We ran r2SCAN meta-GGA on trigonal Mn13Ge2 (P-3m1, No. 164) and found that its cell volume is 220.8 Å³ and its number of atoms in the cell is 15. We ran SevenNet-l3i5 (machine-learned potential) on monoclinic Ca3Al2GaSi2NbO14 (C2, No. 5) and found that its cell volume is 573.3 Å³, its number of atoms in the cell is 46 and its volume per atom is 12.46 Å³. When cubic HgMgCs2F6 (Fm-3m, No. 225) is calculated with HSEsol, the cell volume is 646.8 Å³ and the number of formula units Z is 4. When tetragonal Al3AgNi4 (P4/mmm, No. 123) is calculated with DFT (PBEsol), the cell volume is 97.69 Å³ and the number of atoms in the cell is 8. When AuIn (P4/nmm) is calculated with DFT (PBEsol), the cell volume (Z = 2) is 82.55 Å³. When orthorhombic Zn3Ti2Zr3 (Immm, No. 71) is calculated with r2SCAN meta-GGA, the cell volume (Z = 2) is 292.0 Å³ and the volume per atom is 18.25 Å³. When rhombohedral ZnMg3O4 (R-3m, No. 166) is calculated with rigid-ion Morse (force field), the cell volume (hexagonal axes) is 225.8 Å³, the number of formula units Z is 3 and the volume per atom is 9.407 Å³. We ran DFT (PBEsol) on SrZrO3 (P63/mmc) and found that its cell volume is 438.6 Å³ and its number of formula units Z is 6. When cubic MoKCs2F6 (Fm-3m, No. 225) is calculated with r2SCAN meta-GGA, the cell volume is 779.3 Å³ and the number of formula units Z is 4. We ran SevenNet-0 (machine-learned potential) on Al6C5 (C2/m) and found that its cell volume (Z = 2) is 245.0 Å³ and its volume per atom is 11.13 Å³. We ran rev-vdW-DF2 on NaCd2GaSe2S2 (Fmm2) and found that its cell volume (Z = 4) is 849.0 Å³. We ran DFT-LDA on orthorhombic Zr3S4 (Cmmm, No. 65) and found that its cell volume (14 atoms) is 257.8 Å³.